Computed values

formula, space group, theory, result
cadmium lead telluride (Cd5Pb3Te8), Cm, DFT (PBE), unit cell volume (Z = 2) 1163 Å³
lithium vanadium arsenide (Li7VAs4), C2/c, DFT (r2SCAN), unit cell volume (Z = 4) 855.8 Å³
hcp Ar, P63/mmc, r2SCAN+D4, volume of the unit cell 71.64 Å³; number of atoms in the cell 2; volume per atom 35.82 Å³
cadmium tin copper oxide (CdSn3Cu2O6), P4mm, PBE+D3(BJ), unit cell volume 177.0 Å³; number of atoms in the cell 12; volume per atom 14.75 Å³
Br2MgO6, P21, DFT (r2SCAN), volume of the conventional unit cell (18 atoms) 261.5 Å³
MnSO4, Cmcm, r2SCAN+D4, cell volume V (Z = 4) 285.1 Å³; volume per atom 11.88 Å³
NaYMgTeSe2, R3m, DFT (r2SCAN), "unit cell volume (hexagonal axes, 18 atoms) 502.2 Å³"
C12H10ClF3O3, P-1, r2SCAN+rVV10, unit-cell volume 600.3 Å³; number of atoms in the cell 58
Mn-Au-Zn compound MnAu6Zn, I4mm, DFT (r2SCAN), unit cell volume (16 atoms) 269.1 Å³
Ti6ZnSn, P4/mmm, SG4, volume of the unit cell (Z = 1) 131.8 Å³
InGa5As2N8, P-42m, MACE-MPA-0 (machine-learned potential), volume of the conventional unit cell 215.1 Å³; number of formula units Z 1
tantalum vanadium nitride (Ta2VN3), P-6, DFT (r2SCAN), cell volume (6 atoms) 64.30 Å³; volume per atom 10.72 Å³